With HSE06+BSE, we obtain for V2SnSrO8 [P-3m1, trigonal] an E_B of the lowest-lying direct exciton of 2.072 eV, a first bright exciton energy E_X of 3.485 eV and an index of refraction n at a wavelength of 589 nm accounting for electron-hole attraction of 1.923.
With HSE06+BSE, we obtain for perovskite ZnKF3 [Pm-3m, cubic] an E_B of the lowest-lying direct exciton of 1.131 eV and an index of refraction n at a wavelength of 589 nm accounting for electron-hole attraction of 1.551. In experiments on it, the refractive index is 1.53 (at 589 nm).
With HSE06+BSE, we obtain for XeF2 [I4/mmm] an E_B of the lowest-lying direct exciton of 3.481 eV and a first bright exciton energy E_X of 2.783 eV.
Calculations on Ti2Al2O7 [C2/c, monoclinic] with HSE06+BSE yield an E_B of the lowest-lying direct exciton of 1.560 eV, a first bright exciton energy E_X of 3.923 eV and an index of refraction n at a wavelength of 589 nm accounting for electron-hole attraction of 2.031.
Calculations on fluorite CaF2 with HSE06+BSE yield an E_B of the lowest-lying direct exciton of 1.291 eV, a first bright exciton energy E_X of 8.403 eV and an index of refraction n at a wavelength of 589 nm accounting for electron-hole attraction of 1.561. As measured, CaF2 (Fm-3m) has an exciton binding energy of 1 eV (single crystal, from exciton peak to conduction band bottom, spectra accuracy about 0.6 eV, X-ray emission/quantum yield spectra) and a refractive index of 1.43 (typical value).
With HSE06+BSE, we obtain for tetragonal CHN (at p = 1 GPa) an E_B of the lowest-lying direct exciton of 4.113 eV, a first bright exciton energy E_X of 5.325 eV and an index of refraction n at a wavelength of 589 nm accounting for electron-hole attraction of 1.662.
Calculations on C6H16ClN [P31c, trigonal] with HSE06+BSE yield an E_B of the lowest-lying direct exciton of 1.545 eV, a first bright exciton energy E_X of 5.796 eV and an index of refraction n at a wavelength of 589 nm accounting for electron-hole attraction of 1.681.
With G0W0+BSE, we obtain for SnC2N2Se2 [P-1] an E_B of the lowest-lying direct exciton of 0.480 eV and an index of refraction n at a wavelength of 589 nm accounting for electron-hole attraction of 2.577.
With HSE06+BSE, we obtain for IrPbRbH6 [P3m1, trigonal] (at the lattice parameters of CsPbIrH6) an E_B of the lowest-lying direct exciton of 0.647 eV and a first bright exciton energy E_X of 2.641 eV.
Calculations on TlScF6 [R-3, rhombohedral] (at the lattice parameters of InTlF6) with HSE06+BSE yield an E_B of the lowest-lying direct exciton of 1.876 eV, a first bright exciton energy E_X of 4.429 eV and an index of refraction n at a wavelength of 589 nm accounting for electron-hole attraction of 1.685.
Calculations on FrK2NbO4 [I-42m] (+3% shear strain between [110] and [001]) with HSE06+BSE yield an E_B of the lowest-lying direct exciton of 0.819 eV, a first bright exciton energy E_X of 4.254 eV and an index of refraction n at a wavelength of 589 nm accounting for electron-hole attraction of 1.794.
With HSE06+BSE, we obtain for BiOF [R-3m, rhombohedral] an E_B of the lowest-lying direct exciton of 0.435 eV and an index of refraction n at a wavelength of 589 nm accounting for electron-hole attraction of 2.327. Experimentally, BiOF (zavaritskite, P4/nmm) has a refractive index of 2.213 (at 589 nm).